DFT results

r²SCAN shifted to the HSE06 gap predicts that Na4P2S6 [C2/m] has a long-wavelength limit of the optical refractive index n_∞ of 2.02, an optical permittivity ε_opt of 4.08, a 589 nm refractive index of 2.09, a birefringence in the long-wavelength limit of 0.143, a Δn at 589 nm of 0.155 and a constringence of 21.
r²SCAN shifted to the HSE06 gap gives PuLi8S6 [R-3] a long-wavelength limit of the optical refractive index n_∞ of 2.16, an optical permittivity ε_opt of 4.66, a 589 nm refractive index of 2.33, a birefringence in the long-wavelength limit of 0.050, a Δn at 589 nm of 0.112 and a threshold energy for direct absorption of 1 per micrometer of 2.22 eV.
r²SCAN shifted to the HSE06 gap predicts that α-quartz SiO2 [P3221] has a long-wavelength limit of the optical refractive index n_∞ of 1.52, an optical permittivity ε_opt of 2.32, a 589 nm refractive index of 1.53, a birefringence in the long-wavelength limit of 0.003, a Δn at 589 nm of 0.003 and a constringence of 93. When SiO2 (P3221) is measured, the refractive index is 1.55 (quartz, rounded), the electronic permittivity is 2.4 (α-quartz) and the size of the birefringence is 0.009 (quartz, amethyst quartz).
r²SCAN shifted to the HSE06 gap predicts that AcScNpO6 [P-31c] has a long-wavelength limit of the optical refractive index n_∞ of 2.00, an optical permittivity ε_opt of 3.99, a 589 nm refractive index of 2.04, a birefringence in the long-wavelength limit of 0.107, a Δn at 589 nm of 0.118 and a constringence of 30.
r²SCAN shifted to the HSE06 gap predicts that MnAcIO6 [P312] has a long-wavelength limit of the optical refractive index n_∞ of 1.86, an optical permittivity ε_opt of 3.46, a 589 nm refractive index of 1.90, a birefringence in the long-wavelength limit of 0.043, a Δn at 589 nm of 0.050 and a threshold energy for direct absorption of 1 per micrometer of 3.11 eV.
r²SCAN+rVV10 shifted to the HSE06 gap predicts that BiNaCs [P-1] has a long-wavelength limit of the optical refractive index n_∞ of 2.91, an optical permittivity ε_opt of 8.45, a 589 nm refractive index of 2.96, a birefringence in the long-wavelength limit of 0.224, a Δn at 589 nm of 0.888 and a threshold energy for direct absorption of 1 per micrometer of 0.79 eV.
r²SCAN shifted to the HSE06 gap predicts that Hg2TlKF8 [P2/m] has a long-wavelength limit of the optical refractive index n_∞ of 1.67, an optical permittivity ε_opt of 2.79, a 589 nm refractive index of 1.70, a birefringence in the long-wavelength limit of 0.085, a Δn at 589 nm of 0.088 and a constringence of 30.
r²SCAN shifted to the HSE06 gap predicts that SnP3O9 [P-6c2] has a long-wavelength limit of the optical refractive index n_∞ of 2.07, an optical permittivity ε_opt of 4.28, a 589 nm refractive index of 1.02, a birefringence in the long-wavelength limit of 1.101, a Δn at 589 nm of 1.649 and a threshold energy for direct absorption of 1 per micrometer of 1.40 eV.